First-principles data

When HgZrF6 [Fm-3m] is calculated with r2SCAN shifted to the HSE06 gap, the direct absorption onset at α = 10 μm⁻¹ is 6.59 eV, the direct absorption coefficient at 589 nm is 0.00 per μm and the theoretical maximum power conversion efficiency of a 0.5 μm thick solar cell from direct absorption is 0.0 %. When AgCuNa₄P₂ [C2/m] is calculated with r2SCAN shifted to the HSE06 gap, the direct absorption onset at α = 10 μm⁻¹ is 1.83 eV and the theoretical maximum power conversion efficiency of a 0.5 μm thick solar cell from direct absorption is 25.8 %. When F₁₂Fe₂Li₃Na₃ [Ia3̄d] is calculated with r2SCAN+U shifted to the HSE06 gap, the direct absorption onset at α = 10 μm⁻¹ is 6.41 eV, the direct absorption coefficient at 589 nm is 0.00 per μm and the theoretical maximum power conversion efficiency of a 0.5 μm thick solar cell from direct absorption is 0.0 %. When B₁₄Cl₂Li₁₀O₂₅ [F23] is calculated with r2SCAN shifted to the HSE06 gap, the direct absorption onset at α = 10 μm⁻¹ is 9.23 eV, the direct absorption coefficient at 589 nm is 0.00 per μm and the theoretical maximum power conversion efficiency of a 0.5 μm thick solar cell from direct absorption is 0.0 %. We ran r2SCAN shifted to the HSE06 gap on Ac₂AlGaO₆ [Fm3̄m] and found that its direct absorption onset at α = 10 μm⁻¹ is 6.99 eV, its direct absorption coefficient at 589 nm is 0.00 per μm and its theoretical maximum power conversion efficiency of a 0.5 μm thick solar cell from direct absorption is 0.0 %. We ran r2SCAN shifted to the HSE06 gap on GdO₆PaRa₂ [Fm3̄m] and found that its direct absorption onset at α = 10 μm⁻¹ is 6.63 eV, its direct absorption coefficient at 589 nm is 0.00 per μm and its theoretical maximum power conversion efficiency of a 0.5 μm thick solar cell from direct absorption is 0.0 %. When cubic perovskite RbPbF3 [Pm-3m] is calculated with r2SCAN shifted to the HSE06 gap, the direct absorption onset at α = 10 μm⁻¹ is 4.60 eV, the direct absorption coefficient at 589 nm is 0.00 per μm and the theoretical maximum power conversion efficiency of a 0.5 μm thick solar cell from direct absorption is 0.0 %. When SrTe₂ [C2/c] is calculated with r2SCAN+rVV10 shifted to the HSE06 gap, the direct absorption onset at α = 10 μm⁻¹ is 1.08 eV, the direct absorption coefficient at 589 nm is 27 per μm and the theoretical maximum power conversion efficiency of a 0.5 μm thick solar cell from direct absorption is 20.5 %.